DFT results

Task: estimate the r2SCAN result for AgO6SbW (space group No. 163) (at a temperature of 600 K).
Answer: third-order anharmonic force in classically sampled thermal configurations as a percent of the harmonic force 21, percentage of the inverse lifetime of heat-carrying phonons due to four-phonon collisions 26 and Wigner coherence term as a percentage of total κL 34

Task: estimate the r2SCAN result for magnesium scandium chromium sulfide (MgScCrS4) (space group No. 74) (at a temperature of 600 K).
Answer: third-order anharmonic force in classically sampled thermal configurations as a percent of the harmonic force 25, percentage of the inverse lifetime of heat-carrying phonons due to four-phonon collisions 12 and Wigner coherence term as a percentage of total κL 6

Q: What does r2SCAN+rVV10 give for Al2Cu2STe3 (space group No. 5) (at a temperature of 600 K)?
A: The third-order anharmonic force in classically sampled thermal configurations as a percent of the harmonic force is 29, the percentage of the inverse lifetime of heat-carrying phonons due to four-phonon collisions is 24 and the Wigner coherence term as a percentage of total κL is 3.

Q: What does r2SCAN give for the Ta-Ru-Sn compound Ta2Ru3Sn2 (space group No. 160) (at a temperature of 300 K)?
A: The third-order anharmonic force in classically sampled thermal configurations as a percent of the harmonic force is 12, the percentage of the inverse lifetime of heat-carrying phonons due to four-phonon collisions is 2 and the Wigner coherence term as a percentage of total κL is 1.

Task: estimate the r2SCAN result for Mg2OSe (space group Pmmn) (at 300 K).
Answer: third-order anharmonic force in classically sampled thermal configurations as a percent of the harmonic force 15, percentage of the inverse lifetime of heat-carrying phonons due to four-phonon collisions 8 and Wigner coherence term as a percentage of total κL 4

Task: estimate the r2SCAN result for AsNdOZn (space group No. 129) (at a temperature of 600 K).
Answer: third-order anharmonic force in classically sampled thermal configurations as a percent of the harmonic force 26, percentage of the inverse lifetime of heat-carrying phonons due to four-phonon collisions 15 and Wigner coherence term as a percentage of total κL 6

Task: estimate the r2SCAN result for beta-ruthenium tetraphosphide (space group No. 2) (at a temperature of 600 K).
Answer: third-order anharmonic force in classically sampled thermal configurations as a percent of the harmonic force 16, percentage of the inverse lifetime of heat-carrying phonons due to four-phonon collisions 4 and Wigner coherence term as a percentage of total κL 2

Task: estimate the r2SCAN+rVV10 result for barium lanthanum sulfide (BaLa2S4) (space group No. 122) (at a temperature of 300 K).
Answer: third-order anharmonic force in classically sampled thermal configurations as a percent of the harmonic force 15, percentage of the inverse lifetime of heat-carrying phonons due to four-phonon collisions 4 and Wigner coherence term as a percentage of total κL 10

Task: estimate the r2SCAN result for Ba2F2S3V (space group No. 62) (at a temperature of 300 K).
Answer: third-order anharmonic force in classically sampled thermal configurations as a percent of the harmonic force 20, percentage of the inverse lifetime of heat-carrying phonons due to four-phonon collisions 6 and Wigner coherence term as a percentage of total κL 8

Q: What does r2SCAN give for vanadium cobalt gallium antimonide (V2Co2GaSb) (space group No. 122) (at a temperature of 600 K)?
A: The third-order anharmonic force in classically sampled thermal configurations as a percent of the harmonic force is 19, the percentage of the inverse lifetime of heat-carrying phonons due to four-phonon collisions is 6 and the Wigner coherence term as a percentage of total κL is 5.

Q: What does r2SCAN give for scandium aluminum oxide (Sc3Al5O12) (space group No. 230) (at a temperature of 600 K)?
A: The third-order anharmonic force in classically sampled thermal configurations as a percent of the harmonic force is 18, the percentage of the inverse lifetime of heat-carrying phonons due to four-phonon collisions is 8 and the Wigner coherence term as a percentage of total κL is 54.

Task: estimate the r2SCAN+rVV10 result for VP2S6 (space group P1) (at 300 K).
Answer: third-order anharmonic force in classically sampled thermal configurations as a percent of the harmonic force 17, percentage of the inverse lifetime of heat-carrying phonons due to four-phonon collisions 5 and Wigner coherence term as a percentage of total κL 1

Task: estimate the r2SCAN result for magnesium titanium nickel antimonide (MgTiNi2Sb2) (space group No. 122) (at a temperature of 600 K).
Answer: third-order anharmonic force in classically sampled thermal configurations as a percent of the harmonic force 21, percentage of the inverse lifetime of heat-carrying phonons due to four-phonon collisions 6 and Wigner coherence term as a percentage of total κL 6

Q: What does r2SCAN+rVV10 give for Ag2In2S3Se (space group No. 5) (at a temperature of 300 K)?
A: The third-order anharmonic force in classically sampled thermal configurations as a percent of the harmonic force is 24, the percentage of the inverse lifetime of heat-carrying phonons due to four-phonon collisions is 39 and the Wigner coherence term as a percentage of total κL is 23.

Task: estimate the r2SCAN result for Ca2CuF2O2 (space group No. 139) (at a temperature of 300 K).
Answer: third-order anharmonic force in classically sampled thermal configurations as a percent of the harmonic force 18, percentage of the inverse lifetime of heat-carrying phonons due to four-phonon collisions 12 and Wigner coherence term as a percentage of total κL 8

Q: What does r2SCAN give for CuMgO7P2 (space group No. 2) (at a temperature of 300 K)?
A: The third-order anharmonic force in classically sampled thermal configurations as a percent of the harmonic force is 13, the percentage of the inverse lifetime of heat-carrying phonons due to four-phonon collisions is 15 and the Wigner coherence term as a percentage of total κL is 10.

Task: estimate the r2SCAN result for the Mn-Co-Ga compound Mn2CoGa (space group No. 44) (at a temperature of 300 K).
Answer: third-order anharmonic force in classically sampled thermal configurations as a percent of the harmonic force 14, percentage of the inverse lifetime of heat-carrying phonons due to four-phonon collisions 9 and Wigner coherence term as a percentage of total κL 1

Q: What does r2SCAN+U give for CrLaO6Se (space group No. 163) (at a temperature of 300 K)?
A: The third-order anharmonic force in classically sampled thermal configurations as a percent of the harmonic force is 12, the percentage of the inverse lifetime of heat-carrying phonons due to four-phonon collisions is 5 and the Wigner coherence term as a percentage of total κL is 6.

Task: estimate the r2SCAN result for hexagonal close-packed nickel (at a temperature of 300 K).
Answer: third-order anharmonic force in classically sampled thermal configurations as a percent of the harmonic force 18, percentage of the inverse lifetime of heat-carrying phonons due to four-phonon collisions 17 and Wigner coherence term as a percentage of total κL 0.00

Q: What does r2SCAN give for AsPRu (space group No. 10) (at a temperature of 300 K)?
A: The third-order anharmonic force in classically sampled thermal configurations as a percent of the harmonic force is 12, the percentage of the inverse lifetime of heat-carrying phonons due to four-phonon collisions is 3 and the Wigner coherence term as a percentage of total κL is 0.00.

Task: estimate the r2SCAN result for titanium nickel tin antimonide (Ti2Ni2SnSb) (space group No. 122) (at a temperature of 600 K).
Answer: third-order anharmonic force in classically sampled thermal configurations as a percent of the harmonic force 22, percentage of the inverse lifetime of heat-carrying phonons due to four-phonon collisions 9 and Wigner coherence term as a percentage of total κL 6

Q: What does r2SCAN give for Ba3O9Sb2Zn (space group No. 164) (at a temperature of 600 K)?
A: The third-order anharmonic force in classically sampled thermal configurations as a percent of the harmonic force is 22, the percentage of the inverse lifetime of heat-carrying phonons due to four-phonon collisions is 14 and the Wigner coherence term as a percentage of total κL is 27.

Task: estimate the r2SCAN+rVV10 result for Bi4Te3Se3 (space group R3m) (at 300 K).
Answer: third-order anharmonic force in classically sampled thermal configurations as a percent of the harmonic force 20, percentage of the inverse lifetime of heat-carrying phonons due to four-phonon collisions 7 and Wigner coherence term as a percentage of total κL 10

Task: estimate the r2SCAN result for vanadium sulfide (V3S) (space group No. 121) (at a temperature of 600 K).
Answer: third-order anharmonic force in classically sampled thermal configurations as a percent of the harmonic force 21, percentage of the inverse lifetime of heat-carrying phonons due to four-phonon collisions 6 and Wigner coherence term as a percentage of total κL 9

Q: What does r2SCAN+rVV10 give for Rb2Nb3Cl9 (space group C2/m) (at 600 K)?
A: The third-order anharmonic force in classically sampled thermal configurations as a percent of the harmonic force is 25, the percentage of the inverse lifetime of heat-carrying phonons due to four-phonon collisions is 21 and the Wigner coherence term as a percentage of total κL is 55.

Q: What does r2SCAN+U give for Sr3MnTiO7 (space group I4mm) (at 600 K)?
A: The third-order anharmonic force in classically sampled thermal configurations as a percent of the harmonic force is 20, the percentage of the inverse lifetime of heat-carrying phonons due to four-phonon collisions is 15 and the Wigner coherence term as a percentage of total κL is 25.

Task: estimate the r2SCAN+U result for B3CrO9Sr3 (space group No. 148) (at a temperature of 600 K).
Answer: third-order anharmonic force in classically sampled thermal configurations as a percent of the harmonic force 19, percentage of the inverse lifetime of heat-carrying phonons due to four-phonon collisions 8 and Wigner coherence term as a percentage of total κL 28

Task: estimate the r2SCAN result for CaO8TeZr2 (space group No. 65) (at a temperature of 300 K).
Answer: third-order anharmonic force in classically sampled thermal configurations as a percent of the harmonic force 14, percentage of the inverse lifetime of heat-carrying phonons due to four-phonon collisions 12 and Wigner coherence term as a percentage of total κL 4

Task: estimate the r2SCAN result for barium calcium germanide (BaCaGe) (space group No. 62) (at a temperature of 300 K).
Answer: third-order anharmonic force in classically sampled thermal configurations as a percent of the harmonic force 19, percentage of the inverse lifetime of heat-carrying phonons due to four-phonon collisions 7 and Wigner coherence term as a percentage of total κL 8

Task: estimate the r2SCAN+rVV10 result for CdSTe4Zn4 (space group No. 44) (at a temperature of 300 K).
Answer: third-order anharmonic force in classically sampled thermal configurations as a percent of the harmonic force 22, percentage of the inverse lifetime of heat-carrying phonons due to four-phonon collisions 18 and Wigner coherence term as a percentage of total κL 2

Q: What does r2SCAN+rVV10 give for Ba4PdP2 (space group I-42d) (at 600 K)?
A: The third-order anharmonic force in classically sampled thermal configurations as a percent of the harmonic force is 28, the percentage of the inverse lifetime of heat-carrying phonons due to four-phonon collisions is 16 and the Wigner coherence term as a percentage of total κL is 27.

Task: estimate the r2SCAN+rVV10 result for copper indium telluride (CuIn5Te8) (space group No. 111) (at a temperature of 300 K).
Answer: third-order anharmonic force in classically sampled thermal configurations as a percent of the harmonic force 21, percentage of the inverse lifetime of heat-carrying phonons due to four-phonon collisions 13 and Wigner coherence term as a percentage of total κL 4